First-principles data

[GGA-PBE] Sn₄Ge₃ [No. 12]: unit-cell volume = 357.2 Å³, number of formula units Z = 2
[MS1] Ni₃Ta [No. 223]: unit-cell volume = 96.74 Å³, number of formula units Z = 2, volume per atom = 12.09 Å³
[r²SCAN] Lu₂Pb₂O₅ [No. 115]: unit-cell volume (Z = 1) = 156.5 Å³
[GGA-PBE] RhNiLiF₆ [No. 102]: unit-cell volume (Z = 2) = 206.3 Å³, volume per atom = 11.46 Å³
[r²SCAN] RuAsSe [No. 14]: unit-cell volume (12 atoms) = 213.8 Å³, volume per atom = 17.82 Å³
[r²SCAN+D3(BJ)] ordered K₃Zn₀.₅Cd₀.₅H₅ [No. 121]: unit-cell volume (36 atoms) = 626.1 Å³, volume per atom = 17.39 Å³
[GGA-PBE] ZnScGaO4 [Imma]: unit-cell volume (Z = 4) = 321.7 Å³
[r²SCAN] AlB₂As₃ [No. 119]: unit-cell volume (Z = 2) = 198.6 Å³
[GAM] Zr5B4 [R-3m]: unit-cell volume (hexagonal axes) = 413.2 Å³, number of atoms in the cell = 27, volume per atom = 15.30 Å³
[GGA-PBEsol] Sn₃Fe₅ [No. 65]: unit-cell volume (16 atoms) = 227.0 Å³
[r²SCAN] Nb₂Sn₃ZnBa₆O₁₈ [No. 139]: unit-cell volume (Z = 2) = 840.6 Å³
[r²SCAN] Ba3Ni3As4 [C2/m]: unit-cell volume (Z = 16) = 4062 Å³
[r²SCAN] Ho8PdCu8Pb7 [Fmm2]: unit-cell volume (Z = 4) = 2080 Å³
[r²SCAN+D4] WTeSe [No. 186]: unit-cell volume (Z = 2) = 139.0 Å³
[GGA-PBEsol] Sn₂GePb₇ [No. 160]: unit-cell volume (hexagonal axes, 30 atoms) = 1136 Å³
[GGA-PBEsol] GaFe₆Ge [No. 123]: unit-cell volume = 92.86 Å³, number of atoms in the cell = 8, volume per atom = 11.61 Å³